First-principles data

| crystal | space group | theory | result |
|---|---|---|---|
| La5Ni2As | I4/mcm | DFT-r2SCAN | hyperbolic spectral bandwidth Δ(ħω) 0.00 eV; mean imaginary part of the interband dielectric function from 800 to 2500 nm 48 |
| MnFeTi2O6 | P1 | r2SCAN+U | hole eff. mass (9° from bc-plane normal) 17 m_e |